Calculated properties

[GGA-PBEsol] tetragonal CrFe2Pt (I-4m2) (remark: doubtful): local orbital moment on the most magnetic species = 0.067 μB, G_VRH = 120.0 GPa, VRH Young's modulus = 299.0 GPa, elastic stiffness constant C11 = 296.7 GPa, elastic stiffness constant C12 = 157.2 GPa, elastic stiffness constant C13 = 136.1 GPa
[LDA] tetragonal FeSnAl (I4mm): local orbital moment on the most magnetic species = 0.050 μB